Computed values

Compound	Space group	Theory	Mean Si–neighbor distance (6 nearest neighbors) [Å]
ordered Si0.75Ge0.25O2	Immm	GGA-PBEsol	1.794